Simulation summary

Calculations on the (100) face of tin iridium oxide (Sn2Ir3O10) (space group Cmmm) (slab: large) with BEEF-vdW, on RPBE's structures yield an O adsorption energy (BEEF-vdW) of 2.91 eV, a BEEF-vdW adsorption energy of OOH of 3.52 eV and a BEEF-vdW adsorption energy of O relative to that of OOH of -0.61 eV.